Computed values

crystal	space group	theory	remark	result
Mg2Cd3ZnO6	No. 12	DFT (PBE)	-	cell volume (Z = 2) 279.0 Å³
MoB2O6	No. 31	hybrid DFT (HSE06)	-	cell volume (Z = 2) 234.9 Å³
Ni2SSe	No. 187	MACE-MPA-0 (machine-learned potential)	-	cell volume 57.99 Å³; number of formula units Z 1
Sr2AuO2I	No. 166	MACE-MPA-0 (machine-learned potential)	-	cell volume (hexagonal axes) 460.5 Å³; number of formula units Z 3
aluminum antimonide	-	PET-MAD-S 1.6 (machine-learned potential)	-	cell volume 236.5 Å³; number of atoms in the cell 8; volume per atom 29.56 Å³
Ga3Al2As5	No. 119	DFT (PBEsol)	-	cell volume 455.7 Å³; number of formula units Z 2
tetragonal diplatinum silicide	-	DFT (r2SCAN)	-	cell volume (6 atoms) 92.64 Å³; volume per atom 15.44 Å³
Pd2Ni2GeSi3	Pm	MACE-MPA-0 (machine-learned potential)	-	cell volume 110.7 Å³; number of atoms in the cell 8
CsPaSe3	No. 63	r2SCAN+rVV10	-	cell volume 666.4 Å³; number of formula units Z 4; volume per atom 33.32 Å³
PbSiPAs	No. 160	rev-vdW-DF2	-	cell volume (hexagonal axes) 281.2 Å³; number of atoms in the cell 12
tantalum ditelluride	No. 194	DFT (LDA)	-	cell volume 152.1 Å³; number of atoms in the cell 6
TiWC	P3m1	PET-MAD-S 1.6 (machine-learned potential)	-	cell volume 37.35 Å³; number of formula units Z 1
NaTl2TaS4	No. 121	DFT (PBE)	-	cell volume 446.9 Å³; number of formula units Z 2
YPdAl5	No. 123	DFT (r2SCAN)	-	cell volume 127.5 Å³; number of formula units Z 1; volume per atom 18.21 Å³
Ba3Y4O9	No. 146	SevenNet-l3i5 (machine-learned potential)	-	cell volume (hexagonal axes, 48 atoms) 845.4 Å³
Gd2CoIr5Pt4	Immm	hybrid DFT (HSE06)	doubtful: the cell isn't fully relaxed	cell volume 416.6 Å³; number of atoms in the cell 24
BaPd2PSb	No. 99	DFT (PBEsol)	-	cell volume (5 atoms) 112.8 Å³
titania-II	-	GFN1-xTB (tight binding)	-	cell volume 109.9 Å³; number of formula units Z 4
Cu2NiIn	No. 63	DFT (r2SCAN)	-	cell volume (Z = 4) 213.3 Å³
Zr5SSe4Te5	P3m1	r2SCAN+rVV10	-	cell volume 419.4 Å³; number of atoms in the cell 15; volume per atom 27.96 Å³
BaYMnS4	No. 2	DFT (r2SCAN)	-	cell volume (14 atoms) 342.0 Å³
BaLuF5	No. 123	DFT (r2SCAN)	-	cell volume 96.20 Å³; number of atoms in the cell 7
gray arsenic	No. 166	DFT (LDA)	-	cell volume (hexagonal axes) 122.1 Å³; number of atoms in the cell 6
InAl3Sb4	No. 160	hybrid DFT (HSE06)	-	cell volume (hexagonal axes) 736.8 Å³; number of atoms in the cell 24; volume per atom 30.70 Å³